Calculated properties

Formula, Symmetry, Theory, Result
ScPd2Bi, Fm-3m, r2SCAN meta-GGA, unit cell volume 301.0 Å³; number of atoms in the cell 16
RbScO2, P6_3/mmc, r2SCAN meta-GGA, unit cell volume 116.9 Å³; number of formula units Z 2
TaP, I41md, LAK, unit cell volume 128.8 Å³; number of atoms in the cell 8; volume per atom 16.10 Å³
Nb2Rh2TlSb, I-42d, MS0, unit cell volume 466.4 Å³; number of atoms in the cell 24; volume per atom 19.43 Å³
MnRhP2, Pmc21, r2SCAN meta-GGA, unit cell volume (8 atoms) 107.1 Å³
TaTiNbMo3, P2/m, r2SCAN meta-GGA, unit cell volume 197.7 Å³; number of formula units Z 2
HfZrTiN3, C2, r2SCAN meta-GGA, unit cell volume 133.7 Å³; number of formula units Z 2; volume per atom 11.14 Å³
ZrVSn, P4/nmm, DFT (PBEsol), unit cell volume 114.1 Å³; number of formula units Z 2; volume per atom 19.01 Å³
Ba2FeF6, I4/mmm, r²SCAN+U, unit cell volume 276.3 Å³; number of formula units Z 2
InAlGa2O6, R3, DFT (PBEsol), "unit cell volume (hexagonal axes, 30 atoms) 304.7 Å³"
yttrium hexaboride, Pm-3m, SevenNet-l3i5 (machine-learned potential), unit cell volume (7 atoms) 68.99 Å³
CaLa2Ti, P-3m1, PET-OMAD-S (machine-learned potential), unit cell volume (Z = 1) 122.1 Å³
SrHg2Si2, I4/mmm, PET-OMat-S (machine-learned potential), unit cell volume (10 atoms) 235.8 Å³
BaAg3Sn, Fmm2, DFT (PBEsol), unit cell volume 501.9 Å³; number of formula units Z 4; volume per atom 25.10 Å³
KMgPCl6, P312, PET-MAD-S 1.6 (machine-learned potential), unit cell volume (Z = 1) 246.1 Å³
ZrNi6Al, P4/mmm, r²SCAN+SOC, unit cell volume (8 atoms) 94.89 Å³; volume per atom 11.86 Å³